Formula; Symmetry; Case; Method; Result
HfFeGe; I4/mmm; -; r2SCAN with spin–orbit coupling; "orbital moment of Hf for c-axis magnetisation 0.001 Bohr magnetons; mL(Fe) with spins along the a direction 0.083 Bohr magnetons"
SnS2 (tin disulfide); -; 2D slab, biaxially strained in plane by +1%; PBEsol+D3(BJ); theoretical electronic band gap 1.53 eV
trigonal SbSe; P-3m1; -; r2SCAN+rVV10; "one-dimensional rms displacement of Sb atoms at 298 K 0.144 Å; one-dimensional rms displacement of Se atoms at 298 K 0.122 Å"
trigonal thallium manganese indium fluoride (TlMnInF6); P-31c; -; r2SCAN+U; Mn magnetic moment 4.28 Bohr magnetons